Computed values

| formula | space group | system | theory | remark | result |
|---|---|---|---|---|---|
| Ba2IrPtGe | P4/nmm | - | HISS | - | density of states within about 0.4 eV of the Fermi energy 0.300 states/eV per atom |
| Ca2MgPt4Al3 | P-4m2 | Li substituting for Mg (LiMg), 1 in 4 | AM05 | - | density of states within about 0.4 eV of the Fermi energy 0.421 states/eV per atom |
| YRhAl5 | P4/mmm | neutral Y on the Al site (YAl) (11-fold site), 56-atom cell | mBEEF | doubtful | density of states within about 0.4 eV of the Fermi energy 0.265 states/eV per atom |
| Fe9PtNi2 | P4/mmm | Cu substituting for Fe (CuFe) (next to 8 Fe), 1 in 18 | DFT (PBEsol) | - | density of states within about 0.4 eV of the Fermi energy 1.335 states/eV per atom; spin polarisation near the Fermi level -6.33 %; largest on-site spin moment 2.551 μ_B |